HSE gives orthorhombic WTa3C4 (tungsten tantalum carbide) [Amm2] (remark: without LO-TO splitting) a highest-frequency Γ mode without LO–TO splitting of 747 cm-1. r²SCAN gives a (141)-oriented surface of orthorhombic Nb3Rh2B4 (niobium rhodium boride) [Immm] an E_vac − E_F of 4.5 eV. r²SCAN gives orthorhombic Ni3Zn2Ge (nickel zinc germanide) [Cmmm] a stiffness matrix element C11 of 279 GPa, a stiffness matrix element C12 of 72.8 GPa, a stiffness matrix element C13 of 161 GPa, a stiffness matrix element C22 of 251 GPa, a stiffness matrix element C23 of 165 GPa and a stiffness matrix element C33 of 182 GPa. r2SCAN+rVV10 gives orthorhombic BaAgSn2S4 (barium silver tin sulfide) [Cmcm] a Fermi-level density of states g(E_F) in the presence of SOC of 0.36 per eV per atom. r2SCAN+rVV10 predicts that the Cd_Zn + Zn_Cd antisite pair in tetragonal ordered Cd0.75Zn0.25Te [I-42m] (charge: 0) has an antisite pair formation energy (nearby sites) of 0.04 eV. r²SCAN predicts that rhombohedral Ca-Mg-Al compound CaMg2Al9 [R-3m] has a ΔE_f of -0.1 eV/atom. r²SCAN predicts that rhombohedral Ca3Y2Sb4 (calcium yttrium antimonide) [R3] has a density of 4.79 g/cm³, an energy above the convex hull of competing phases of 63 meV atom⁻¹ and an energy of cohesion of 4.00 eV/atom. r²SCAN gives trigonal Li4Cd2P2Se [P-3m1] a net magnetization of 0.0 μB per atom. r2SCAN+rVV10 and r2SCAN gives BiSbTe3 [P21/m] a centre wavenumber of the strongest Raman band of 93 cm-1, a percentage of the total Raman spectral area in the strongest line of 20, a Raman scattering efficiency of the most intense mode of 84000 ×10⁻⁹ per cm per sr, a Raman efficiency (total) of 420000 ×10⁻⁹ per cm per sr and an average electronic permittivity ε_el of 22.08. r²SCAN gives cubic Rb2PdH6 (rubidium palladium hydride) [Fm-3m] a bulk modulus B_0 of 15 GPa. r2SCAN shifted to the HSE06 gap gives hexagonal DyTa7O19 (dysprosium tantalum oxide) [P-6c2] a static refractive index n(0) of 2.15, an optical permittivity ε_opt of 4.63, a n(589 nm) of 2.21, an optical birefringence (λ → ∞) of 0.060, a double refraction for 589 nm light of 0.071 and an Abbe number of 30. GGA-PBEsol predicts that B2 FeV (biaxial ε_∥ = -2%, (001) plane) (remark: without LO-TO splitting) has a highest-frequency Γ mode without LO–TO splitting of 219 cm-1. GGA-PBEsol predicts that lithium on the gallium site (Li_Ga) (site 2 of 3) in orthorhombic Ba-Pt-Pd-Ga compound Ba2Pt3PdGa4 [C222] (substitution level 1/12) has a lattice parameter along the a axis of 6.295 angstrom, a b lattice parameter of 6.268 angstrom, a lattice parameter c of 10.36 angstrom, a mean distance between the dopant and its 4 nearest neighbours of 2.678 angstrom and a relative change in volume per atom of -0.075 %. r2SCAN+U gives Ba2Np2O7 [Imma] an energy above hull (E_hull) of 15 meV atom⁻¹ and a density of 7.59 g/cm³. r2SCAN with HSE06 band edges predicts that magnesium on the copper site (Mg_Cu) in monoclinic Cu2HfSe3 (copper hafnium selenide) [C2/m] (4i site at (0.04, 0, 0.16), under the growth conditions most favorable for the defect) has a defect formation energy with E_F halfway between the VBM and CBM of 1.10 eV. r²SCAN predicts that orthorhombic Cr-Ni-Pt compound Cr2NiPt5 [Pbam] has a chromium electric field gradient (V_zz) of 0.76 ×10²¹ V/m², an asymmetry parameter of the electric field gradient at Cr of 0.13, a magnitude of e²qQ/h at the Cr site of 2.74 MHz, a highest-frequency Cr NQR line of 1.38 MHz and a nickel electric field gradient (V_zz) of 2.79 ×10²¹ V/m².